First-principles data

In2SiF6 (P63mc, hexagonal) by DFT (r2SCAN) -> electron mass (in the ab plane) 1.5 m_e, electron mass (along c) 0.94 m_e
spinel Cr2HgSe4, neutral Se vacancy defect (Vac_{Se}), 28-atom simulation cell by hybrid DFT (HSE06) -> density of states within about 0.4 eV of the Fermi level 0.021 states/eV per atom, spin polarisation near the Fermi level 92.79 %, net spin moment of the cell 24 μB, largest spin moment on one atom 3.222 μB
MnKCs2F6 (I4/mmm, tetragonal) by r2SCAN+U -> shear modulus 18.5 GPa, Young's modulus 47.8 GPa, Poisson ratio 0.30, density 4.26 g/cm³, hydrostatic bulk modulus 38.9 GPa, universal anisotropy index 0.30; vs measured: density 4.24 g/cm³ (powder, pycnometry)
PbSn3Co2 (Fmm2, orthorhombic), under 2 GPa by HISS+SOC -> density of states within about 0.2 eV of the Fermi level 0.296 states/eV per atom
InPt4Sc3 (Pmma, orthorhombic) by DFT (r2SCAN) -> colour CIELAB (L*) 74, colour CIELAB (a*) 11, colour CIELAB (b*) 24, colour CIELAB (C*) 26
Pt4UB (P6/mmm, hexagonal) by MACE-MPA-0 (machine-learned potential) -> shear modulus (Hill average) 59.46 GPa, Young's modulus (Hill average) 162.3 GPa, elastic constant C11 296.4 GPa, elastic constant C12 150.3 GPa, elastic constant C13 153.7 GPa, elastic constant C33 288.2 GPa
TiNb5C4 (C2/m), (20-1) surface, ending in 1.5 Nb (out of 2 Nb) over 2 C by DFT (r2SCAN) -> tensile surface stress averaged over directions 2.5 N/m
GaFe2Mn (P4/mmm, tetragonal) by optB86b-vdW+SOC -> calculated band gap 0.00 eV
Ca(XeF2)4(AsF6)2 (P21) by r2SCAN+rVV10 -> field gradient Vzz (Ca) -0.88 ×10²¹ V/m², field gradient's asymmetry (Ca) 0.67, quadrupole coupling size (Ca) 0.864 MHz, highest NQR line (Ca) 0.176 MHz
Sn3GaTi12 (Pmmm, orthorhombic) by DFT (r2SCAN) -> electrons per atom (filled shells, Sn 5s) 1.3, band centre from the Fermi level (filled shells, Sn 5s) -8.36 eV, electrons per atom (filled shells, Sn 5p) 3.3, band centre from the Fermi level (filled shells, Sn 5p) -3.12 eV
Sn2ZnO5 (Cmcm, orthorhombic), (001) face, O termination above SnO, from the bulk band edges by DFT (r2SCAN) -> surface electron affinity 5.09 eV
NZP-type RbZr2P3O12, Zr vacancy defect (Vac_{Zr}) by r2SCAN with HSE06 band edges -> unpaired electrons (charge +3) 1, unpaired electrons (charge 0) 0.00, unpaired electrons (charge -3) 1, unpaired electrons (charge -4) 0.00
Sc4Au3AgO8 (P2/m, monoclinic), (12-1) face by DFT (r2SCAN) -> surface ionization energy 5.20 eV
YTiSbO6 (P312) by DFT (r2SCAN) -> bulk over shear modulus 2.16, longitudinal sound speed 7.07 km/s, transverse sound speed 3.79 km/s, mean sound speed 4.23 km/s, Debye temperature 542 K, minimum lattice thermal conductivity 1.5 W/(m K)
InKO2 (P63/mmc, hexagonal), -1% (11-20) biaxial strain by N12 -> lowest optical phonon at the zone centre (negative if imaginary) 57.23 cm⁻¹, mean electronic relative permittivity 3.702, long-wavelength refractive index (mean over directions) 1.924
CaAuZn3 (Cmcm) by DFT (r2SCAN) -> states at the Fermi level 0.43 per eV per atom